Computed values

SrCa2MnCl8 (P2/m); HSE06; calculated E_gap: 5.7 eV
TaNb2Au6Al3 (Cmmm); HSE06; calculated E_gap: 0.0 eV